Computed values

Mg₂Ir₁₂Si₇ (P6̄) | DFT (r2SCAN) | density of states at the Fermi level 0.25 per eV per atom
aragonite-type LaBO₃ | DFT (r2SCAN) | elastic constant C11 131 GPa | elastic constant C12 62.5 GPa | elastic constant C13 91.3 GPa | elastic constant C22 251 GPa | elastic constant C23 91.0 GPa | elastic constant C33 178 GPa